Compound & Space group & Case & Method & ΔE$_{ads}$(CO) at the HSE06-D4 level [eV] \\
\hline
rhombohedral Nb$_{3}$Sn$_{2}$C$_{2}$(0001) slab & R-3m & - & the study of adsorption in HSE06+D4 (starting from r2SCAN's structures) & -0.14 \\
tetragonal HgAl$_{2}$S$_{4}$(101) slab & P-42c & slab: large & the study of adsorption in HSE06+D4 (starting from r2SCAN+rVV10's structures) & -0.85 \\